Q: What does r2SCAN+rVV10 give for CaSnS2 in P21/m?
A: The electron effective mass is 0.22 m_e.

When Cu on ZrO2 is measured, the Schottky barrier for electrons is 3.25 eV (ALD film on (100) Si, internal photoemission).
Task: estimate the r2SCAN+rVV10 with HSE06 band edges result for the ZrO2(101) (tetragonal zirconia structure)–Cu(111) interface.
Answer: electron barrier 1.75 eV